Computed values

When tetragonal Cu$_{2}$ZnIn (space group P4/mmm) is calculated with r2SCAN, the V$_{zz}$ at the Cu nucleus is -0.61 ×10²¹ V/m², the (V$_{xx}$ − V$_{yy}$)/V$_{zz}$ at the Cu site is 0.04, the absolute value of the nuclear quadrupole coupling constant of copper is 3.23 MHz, the frequency of the uppermost Cu NQR line is 1.61 MHz, the V$_{zz}$ at the Zn nucleus is 2.40 ×10²¹ V/m² and the (V$_{xx}$ − V$_{yy}$)/V$_{zz}$ at the Zn site is 0.00.